Simulation summary

MoI3 (P63/mcm), at 600 K | r2SCAN+U+rVV10 | phononic part of the thermal conductivity 1.1 W/(m·K) | lattice contribution to thermal conductivity in the isotopically pure limit 1.1 W/(m·K) | lattice thermal conductivity κ<sub>L</sub> for 100 nm grains 0.96 W/(m·K) | phononic thermal diffusivity 1.0 mm²/s | ρc_v 1.10 MJ/(m³ K) | heat-capacity-weighted phonon–phonon linewidth in per cent of frequency 3.1
Tb2Cu(SO4)2(TeO3)2 (P-1) | r2SCAN+U | terbium 5d occupation number per atom 1.1 | band center ε_5d − E<sub>VBM</sub> of occupied Tb states -3.59 eV | copper 3d occupation number per atom 9.2 | band center ε_3d − E<sub>VBM</sub> of occupied Cu states -2.89 eV | tellurium 5s occupation number per atom 1.4 | band center ε_5s − E<sub>VBM</sub> of occupied Te states -7.82 eV
CsAsIF<sub>3</sub> (C2/m) | r²SCAN | ΔE<sub>f</sub> -2.16 eV per atom
KGaH<sub>2</sub> (Cmcm), p-type transport | HSE06 + SOC | S (300 K, doping 1e+18 cm⁻³) 640 uV/K | S (300 K, doping 1e+19 cm⁻³) 442 uV/K | S (300 K, doping 1e+20 cm⁻³) 243 uV/K | S (300 K, doping 1e+21 cm⁻³) 39 uV/K
P63/mmc PtSn(10-10) on I41/amd Sn(110) | r2SCAN+rVV10 | ideal work of separation 1.46 J m⁻² | closest atomic contact across the interface 2.73 Å | junction contact potential -0.0570 eV
WSe2 (P63mc) | r2SCAN+rVV10 | C<sub>11</sub> 201 GPa | C<sub>12</sub> 44.1 GPa | C<sub>13</sub> 13.6 GPa | C<sub>33</sub> 40.9 GPa | C<sub>44</sub> 9.1 GPa
GdTa<sub>4</sub>O<sub>12</sub> (Pm) | r²SCAN | D<sub>calc</sub> 7.69 g/cm3 | energy relative to competing phases 98 meV atom⁻¹ | E<sub>coh</sub> 7.17 eV per atom
Rb<sub>5</sub>NpS<sub>6</sub> (C2/m) | r2SCAN+rVV10 shifted to the HSE06 gap | RI (long-wavelength limit) 2.15 | electronic contribution to the dielectric constant 4.63 | optical constant n at 589 nm 2.60 | birefringence Δn at long wavelengths 0.018 | birefringence at 589 nm 0.046 | lowest photon energy with direct absorption coefficient α<sub>dir</sub> ≥ 1 μm⁻¹ 2.30 eV
Mg4GaSn2 (I4/mmm) | r²SCAN | ħω_p (intraband, unscreened) 4.62 eV | smallest principal Drude plasma energy ħω_p 3.43 eV | position of the lowest plasmon resonance 12.65 eV | −ε<sub>1</sub>/ε<sub>2</sub> at 633 nm 0.37 | solar absorptance of an opaque sample 30 % | luminous transmittance of a 10 nm thick film 15 %
Cd<sub>2</sub>P<sub>6</sub>O<sub>17</sub> (P2<sub>1</sub>/c) | r2SCAN shifted to the HSE06 gap | refractive index n<sub>b</sub> at 589 nm 1.56 | refractive index at 10° from [001] at a wavelength of 589 nm 1.56 | refractive index (589 nm, nearly ⊥ bc plane) 1.58
CaMg<sub>5</sub>Se<sub>6</sub> (C2/m), (11-1) face, outermost layer Se, subsurface 2 Mg, from the bulk band edges | HSE06 | E<sub>vac</sub> − E<sub>CBM</sub> 3.26 eV
chalcocyanite (CuSO<sub>4</sub>) | r2SCAN shifted to the HSE06 gap | RI (long-wavelength limit) 1.77 | electronic contribution to the dielectric constant 3.14 | optical constant n at 589 nm 1.81 | birefringence Δn at long wavelengths 0.036 | birefringence at 589 nm 0.042 | Abbe number (ν<sub>d</sub>) 25 [expt.: refractive index = 1.733 (chalcocyanite, at 589 nm)]